DFT results

With r²SCAN, we obtain for Hf₂PdAl₃ (P6₃/mmc) a free-carrier plasma energy without interband screening of 3.58 eV, a smallest principal Drude plasma energy ħω_p of 3.00 eV, a lowest bulk plasmon energy of 18.20 eV, an opaque-surface solar absorptance α_sol of 44 %, a visible light transmittance of a 10 nm film of 25 % and a width of the photon-energy range with hyperbolic dispersion of 0.00 eV.